{"formula": "La₄Co₃O₁₀", "sg": "Fmm2, no. 42", "xc": "r2SCAN+U", "abs((N_↑ − N_↓)/(N_↑ + N_↓)) at EF [%]": 100}